{"formula": "BaGa2O(BO3)2", "sg": "R32", "case": "(10-14) surface, ending in O over Ga, O and O", "xc": "r2SCAN", "perpendicular relaxation of the outermost oxygen atoms away from the slab's central plane [Å]": -0.28}
{"formula": "Rh2CuGa", "sg": "Fm-3m", "xc": "PET-OMAD-S (machine-learned potential)", "arithmetic mean of the Voigt and Reuss shear moduli [GPa]": 78.78, "isotropic Young's modulus in the Voigt–Reuss–Hill (VRH) scheme [GPa]": 208.8, "second-order elastic constant C11 [GPa]": 258.4, "second-order elastic constant C12 [GPa]": 170.0, "second-order elastic constant C44 [GPa]": 116.0, "Hill-averaged Poisson ratio": 0.326}
{"formula": "MnIn17Ga18As35Se", "sg": "Pm", "xc": "r2SCAN+rVV10", "D_calc [g cm⁻³]": 5.47, "energy above the lowest-energy combination of other phases [meV/atom]": 33, "energy of cohesion [eV per atom]": 3.34, "Fermi-level density of states [per eV per atom]": 0.00}
{"formula": "Gd3CuAl3Ge2", "sg": "P-62m", "xc": "r2SCAN", "ΔH_f [eV per atom]": -0.69}
{"formula": "AgGaTeSe", "sg": "I212121", "xc": "r2SCAN's bands fitted to HSE06's (with spin-orbit coupling)", "SOC-included HSE06 gap of the input bands [eV]": 1.18}
{"formula": "Mg2Ir5AlSi2", "sg": "P4/mbm", "xc": "r2SCAN", "nearest-neighbour bond length d(Ir–Si) [Å]": 2.34, "nearest-neighbour bond length d(Ir–Al) [Å]": 2.61, "nearest-neighbour bond length d(Mg–Si) [Å]": 2.68}
{"formula": "Ba2Ga4PSe7", "sg": "P1", "case": "pair in the middle configuration", "xc": "r2SCAN", "defect–defect interaction energy (negative if attractive) [eV]": -0.976}
{"formula": "Sr3Ga3SbSi2O14", "sg": "P321", "case": "Sb monovacancy", "xc": "r2SCAN with HSE06 band edges", "(4-/5-) transition level above the valence band [eV]": 3.98, "(4-/5-) transition level below the conduction band [eV]": 1.54}
{"formula": "CaAl2Si2", "sg": "P-3m1", "xc": "r2SCAN", "F_vib(50 K) [meV/atom]": 46, "F_vib(100 K) [meV/atom]": 44, "F_vib(200 K) [meV/atom]": 33, "F_vib(298 K) [meV/atom]": 12, "F_vib(600 K) [meV/atom]": -92, "F_vib(1000 K) [meV/atom]": -288}
{"formula": "LaYSbP", "sg": "R3m", "xc": "HISS", "bulk modulus B_0 [GPa]": 72}
{"formula": "Ba3CaO4", "sg": "Amm2", "case": "(010) facet, terminated by a half layer of Ba over O", "xc": "r2SCAN", "surface energy γ [J/m²]": 0.51}
{"formula": "Cs2U2O7", "sg": "C2/m", "case": "(010) facet, terminated by Cs2U2O7 over Cs2U2O7", "xc": "r2SCAN", "calculated band gap energy at the crystal face [eV]": 1.93}
{"formula": "TbRhO3", "sg": "Pnma", "xc": "r2SCAN shifted to the HSE06 gap", "remark": "4f levels left out", "calculated energy difference ΔE (absorption onset minus band gap) [eV]": 0.24, "direct absorption onset at α = 10 μm⁻¹ [eV]": 3.08, "direct optical absorption coefficient α at λ = 589 nm [per μm]": 0.00, "photovoltaic efficiency limit of a 0.5 μm film from direct optical transitions [%]": 6.8}
{"formula": "Ag2SnTeS2", "sg": "Imm2", "xc": "r2SCAN+rVV10 and r2SCAN", "effective e_33 along the optimum direction [C/m2]": 0.39, "largest longitudinal piezoelectric charge coefficient [pC/N]": 9.6, "max. shear d coefficient [pC/N]": 15.6, "magnitude of the piezoelectric charge constant under hydrostatic pressure [pC/N]": 2.8, "maximum longitudinal g coefficient [mV m/N]": 90.2, "largest squared electromechanical coupling coefficient for thickness vibration [%]": 2.0}
{"formula": "LaRhCuGa2", "sg": "P4/nmm", "xc": "r2SCAN", "avg. Bader vol. (La) [Å3]": 21.6, "avg. Bader vol. (Rh) [Å3]": 19.9, "avg. Bader vol. (Cu) [Å3]": 17.4, "avg. Bader vol. (Ga) [Å3]": 16.7}
{"formula": "Fe2CrCSn", "sg": "P4/mmm", "case": "uniaxial ε_[001] = +3%, ε_⊥ = 0", "xc": "PET-OMat-S (machine-learned potential)", "softest optical mode frequency at q = 0 (negative if unstable) [cm^-1]": 92.73}
{"formula": "CrPd3Pt12", "sg": "P4/mmm", "xc": "r2SCAN", "net magnetization [μB/atom]": 0.00}
{"formula": "CaCo2MnO6", "sg": "Cm", "xc": "r2SCAN", "average volume per atom [Å³/atom]": 11.3}
{"formula": "Li4CuAl3O8", "sg": "R-3m", "xc": "r2SCAN", "electron DOS effective mass [m₀]": 4.5, "N_c at 300 K [cm⁻³]": 2.4e+20, "energy separation to the next conduction band of the same spin [eV]": 0.20, "hole eff. mass [m₀]": 1.7, "effective hole mass for density of states calculations [m₀]": 3.3, "effective density of states in the valence band at 300 K [cm⁻³]": 1.5e+20}
{"formula": "SiAsS", "sg": "P-1", "xc": "r2SCAN+rVV10", "lattice contribution to the thermal conductivity along a at 300 K (Boltzmann transport, r2SCAN functional) [W m⁻¹ K⁻¹]": 7.30, "κ_L along b at 300 K (r2SCAN, phonon BTE) [W m⁻¹ K⁻¹]": 19.38, "c-axis lattice thermal conductivity at 300 K from the Boltzmann transport equation with r2SCAN [W m⁻¹ K⁻¹]": 4.46, "Λ at κ_cum/κ_L = 0.5 (r2SCAN phonon BTE, 300 K) [nm]": 59.7, "lattice contribution to the thermal conductivity at 300 K (directional average, single isotope per element, r2SCAN + BTE) [W m⁻¹ K⁻¹]": 9.45, "r2SCAN BTE 4ph share of heat-carrying phonon scattering at T = 300 K [%]": 10.9}
{"formula": "BaRhGa", "sg": "P213", "xc": "r2SCAN", "unscreened Drude ħω_p [eV]": 1.96, "energy of the lowest plasmon mode [eV]": 10.86, "solar-weighted absorptance of an optically thick sample [%]": 47, "visible light transmittance of a 10 nm film [%]": 28, "interband ε_2 averaged over 800–2500 nm": 28}
{"formula": "ZnIn5Te8", "sg": "C2", "xc": "r2SCAN+rVV10", "elastic stiffness C46 [GPa]": -0.3}
{"formula": "Sr2ScRhO5", "sg": "Cmc21", "xc": "r2SCAN", "shear modulus G [GPa]": 42.8, "Young modulus [GPa]": 112, "Poisson's ratio": 0.31, "D_calc [g cm⁻³]": 5.55, "incompressibility K [GPa]": 85.0, "universal anisotropy": 2.1}
{"formula": "In6PSb5", "sg": "C222", "case": "pressure: 2 GPa", "xc": "optPBE-vdW", "softest optical mode frequency at q = 0 (negative if unstable) [cm^-1]": 30.21}
{"formula": "CaZn3O4", "sg": "Cm", "case": "H interstitial defect", "xc": "DD-RSH-CAM", "(1+/0) donor level above the valence band [eV]": 4.47, "(1+/0) donor level below the conduction band [eV]": 0.04}
{"formula": "Li2HgZnF8", "sg": "C2/m", "xc": "r2SCAN", "electric field gradient V_zz at Li [×10²¹ V/m²]": -0.05, "Li quadrupolar coupling magnitude [MHz]": 0.050, "highest nuclear quadrupole resonance frequency of lithium [MHz]": 0.028, "electric field gradient V_zz at Zn [×10²¹ V/m²]": 1.80, "asymmetry parameter of the electric field gradient at Zn": 0.50}
{"formula": "Ca6AgIn2", "sg": "P42/mnm", "xc": "r2SCAN", "absorption cross section per unit volume of a small sphere in water from 400 to 700 nm [μm²/μm³]": 40, "absorption cross section per unit volume of a small sphere in water from 700 to 1350 nm [μm²/μm³]": 4.4}
{"formula": "cubic SrF2(110) on an orthorhombic Si2CN4(100) substrate", "xc": "r2SCAN+rVV10", "work of separation [J/m²]": 0.985, "closest atomic contact across the interface [Å]": 1.64, "interfacial dipole shift [eV]": -1.69}
{"formula": "MnRu4Al3", "sg": "Pmmm", "xc": "r2SCAN", "optical reflectivity R at 450 nm [%]": 44, "optical reflectivity R at 550 nm [%]": 45, "optical reflectivity R at 633 nm [%]": 50, "optical reflectivity R at 650 nm [%]": 52}
{"formula": "Mg3RhPt2In3", "sg": "P-62m", "xc": "r2SCAN", "average net Bader charge per Mg atom [e]": 1.60, "average net Bader charge per Rh atom [e]": -1.45, "average net Bader charge per Pt atom [e]": -1.93, "average net Bader charge per In atom [e]": 0.17}
{"formula": "V5Al3", "sg": "I-4m2", "xc": "PBEsol", "second-order elastic constant C33 [GPa]": 234.1, "second-order elastic constant C44 [GPa]": 95.41, "Hill-averaged Poisson ratio": 0.340}
{"formula": "K2PbHgF6", "sg": "P4mm", "xc": "r2SCAN", "average volume per atom [Å³/atom]": 19.9}